{"formula": "Li2US3", "sg": "C2/m", "xc": "DFT (r2SCAN)", "total spin moment [μB/formula unit]": 2.00}
{"formula": "Al2Si34C35O", "sg": "Amm2", "xc": "HSEsol", "magnetic moment per formula unit [μB]": 0.00}
{"formula": "FeNiCo16", "sg": "C2/m", "xc": "DFT (r2SCAN)", "remark": "another spin order may be lower", "magnetic moment [μB per formula unit]": 33.02}
{"formula": "VMnAl", "sg": "I4mm", "xc": "DFT (r2SCAN)", "net moment per formula unit [μB]": 0.00}
{"formula": "PbSnS2", "sg": "P21/c", "xc": "r²SCAN+rVV10", "net magnetic moment [μB per formula unit]": 0.00}
{"formula": "La3ZrO", "sg": "Pm-3m", "xc": "DFT (PBEsol)", "net moment [μB per formula unit]": 0.00}
{"formula": "K2Zr3Te4", "sg": "R3m", "xc": "rev-vdW-DF2", "total magnetic moment [μB/formula unit]": 0.00}
{"formula": "Sr2Ge3O8", "sg": "P-1", "xc": "r²SCAN+rVV10", "magnetic moment [μB/formula unit]": 0.00}